Calculated properties

compound & space group & method & remark & result \\
\hline
GeLi2Mn2Te5 & Cmc21, no. 36 & DFT (r2SCAN) & - & crystal density 4.45 g/cm³; cohesive energy per atom 3.07 eV/atom \\
AlFeGa2N4 & P21, no. 4 & DFT (r2SCAN) & - & crystal density 5.17 g/cm³; cohesive energy per atom 4.85 eV/atom \\
melt-quenched amorphous (TiO2)0.583(ZrO2)0.274(Nb2O5)0.114(La2O3)0.029 & - & r2SCAN+rVV10 & a learned potential made the glass & mass per unit volume 4.622 g/cm³; Young modulus 108.649 GPa; average number of nearest neighbors per cation 6.031; mean bond length 2.035 angstrom; formation energy -3.314 eV/atom \\
IrNiPtSi3 & R3m, no. 160 & DFT (r2SCAN) & - & crystal density 9.867 g/cm³; ⟨dNN⟩ 2.327 angstrom; unit-cell parameter a 3.661 angstrom; length of lattice vector c 23.06 angstrom; average nearest-neighbor distance at the 8-coordinate Ir site 2.596 angstrom \\
Bi3S3Se & P21/m, no. 11 & r2SCAN+rVV10 & - & crystal density 6.76 g/cm³ \\
Li2N2Ti & I41/acd, no. 142 & DFT (r2SCAN) & - & crystal density 2.71 g/cm³; E_compound − E_competing phases 61 meV per atom; cohesive energy per atom 4.67 eV/atom \\
FeNi2Bi & C2/m & r2SCAN+rVV10 & - & crystal density 9.34 g/cm³; E_compound − E_competing phases 55 meV per atom; cohesive energy per atom 4.36 eV/atom; density of states at the Fermi level 0.55 per eV per atom \\
Cd2MgPd3Zn2 & Immm, no. 71 & DFT (r2SCAN) & - & crystal density 9.078 g/cm³; ⟨dNN⟩ 2.722 angstrom; unit-cell parameter a 3.720 angstrom; cell length b 4.120 angstrom; length of lattice vector c 16.69 angstrom; average bond length from Mg to its 12 closest atoms 2.881 angstrom \\